First-principles data

## C10H4Cl5NO2S [#2]
r²SCAN+rVV10 results
hole mass (at 8° from [10−1]): 2.9 m_e
hole mass (at 25° from [1−11]): 11 m_e
hole mass (at 20° from [111]): 27 m_e

## C7H19Cl2N3OPtS [Cc]
r²SCAN+rVV10 results
hole mass (normal to the bc plane): 22 m_e
hole mass (along b): 42 m_e

## FeSe4O10 [Pnc2]
r²SCAN+U results
hole mass (along a): 4.6 m_e
hole mass (along b): 6.3 m_e
hole mass (along c): 6.6 m_e

## MoRb3F8 [#36]
r²SCAN+U results
hole mass (along b): 29 m_e

## CdSHBr [#186]
r²SCAN+rVV10 results
hole mass (in the ab plane): 1.1 m_e
hole mass (along c): 2.3 m_e

## Cu2NiTi3P6O24 [#1]
r²SCAN+U results
hole mass (at 5° from b): 5.0 m_e
hole mass (at 25° from [10−1]): 26 m_e
hole mass (at 11° from the normal to the ab plane): 45 m_e

## RbK3Sb2O5 [Cm]
DFT-r2SCAN results
hole mass (at 15° from a): 3.2 m_e
hole mass (at 15° from the normal to the ab plane): 5.5 m_e
hole mass (along b): 12 m_e

## UCr2K2Se6 [#12]
r²SCAN+rVV10 results
hole mass (along a): 2.2 m_e
hole mass (along b): 14 m_e
hole mass (normal to the ab plane): 46 m_e

## MnKFr2F6 [#139]
r²SCAN+U results
hole mass (along c): 2.7 m_e

## Tm2SmRb3Te6 [#12]
r²SCAN+rVV10 results
hole mass (along a): 0.37 m_e
hole mass (along b): 0.37 m_e
hole mass (normal to the ab plane): 2.6 m_e

## ErLiO2 [#141]
DFT-r2SCAN results
hole mass (in the ab plane): 0.60 m_e

## Cr3TlO8 [#12]
r²SCAN+U results
hole mass (at 4° from c): 3.2 m_e
hole mass (along b): 11 m_e
hole mass (at 4° from the normal to the bc plane): 38 m_e

## FeF6 [#15]
r²SCAN+U+rVV10 results
hole mass (along b): 25 m_e
hole mass (along c): 39 m_e

## RbAgLaBr5 [C2/c]
r²SCAN+rVV10 results
hole mass (at 17° from [10−1]): 2.5 m_e
hole mass (along b): 5.3 m_e
hole mass (at 9° from [101]): 5.3 m_e

## Cs3AsO3S [P21/m]
r²SCAN+rVV10 results
hole mass (along b): 4.7 m_e
hole mass (at 8° from a): 7.3 m_e
hole mass (at 8° from the normal to the ab plane): 28 m_e

## C8H7N3O2 [P-1]
r²SCAN+rVV10 results
hole mass (at 13° from the normal to the ab plane): 1.1 m_e
hole mass (at 15° from [110]): 11 m_e
hole mass (at 21° from the normal to the bc plane): 15 m_e

## Cs2BaCd2O4 [C2/m]
DFT-r2SCAN results
hole mass (at 10° from c): 2.7 m_e
hole mass (along b): 2.7 m_e
hole mass (at 10° from the normal to the bc plane): 6.6 m_e

## Zr2CoRhSb2 [Pm]
DFT-r2SCAN results
hole mass (along b): 0.61 m_e
hole mass (at 3° from a): 0.76 m_e
hole mass (at 3° from the normal to the ab plane): 5.0 m_e

## C11H10N4O [Aea2]
r²SCAN+rVV10 results
hole mass (along b): 2.3 m_e
hole mass (along a): 2.3 m_e
hole mass (along c): 37 m_e

## C12H15Cl2O4P [#4]
r²SCAN+rVV10 results
hole mass (along c): 7.1 m_e
hole mass (along b): 36 m_e
hole mass (normal to the bc plane): 44 m_e

## Bi2Ti2O7 [Ima2]
DFT-r2SCAN results
hole mass (along b): 3.7 m_e
hole mass (along c): 4.0 m_e
hole mass (along a): 4.7 m_e

## AgScSnSe3 [Pnma]
r²SCAN+rVV10 results
hole mass (along c): 0.85 m_e
hole mass (along a): 0.86 m_e
hole mass (along b): 2.1 m_e

## AuNa3H4 [#31]
DFT-r2SCAN results
hole mass (along c): 0.34 m_e
hole mass (along a): 3.3 m_e
hole mass (along b): 4.2 m_e

## Pb2O5Se [#12]
DFT-r2SCAN results
hole mass (at 4° from c): 1.3 m_e
hole mass (along b): 1.8 m_e
hole mass (at 4° from the normal to the bc plane): 6.3 m_e